DFT results

compound  symmetry  method  result
PdSnTe3  C2/m, no. 12  r2SCAN+rVV10 shifted to the HSE06 gap  refractive index n (λ → ∞) 3.69; ε_inf 13.6; index of refraction at 589 nm 4.28; double refraction at long wavelengths 0.406; refractive-index anisotropy at 589 nm 1.288; lowest photon energy with direct absorption coefficient α_dir ≥ 1 μm⁻¹ 1.09 eV
KNaSrCl4  Imma, no. 74  r2SCAN+rVV10 shifted to the HSE06 gap  refractive index n (λ → ∞) 1.58; ε_inf 2.50; index of refraction at 589 nm 1.60; double refraction at long wavelengths 0.015; refractive-index anisotropy at 589 nm 0.016; Abbe no. 48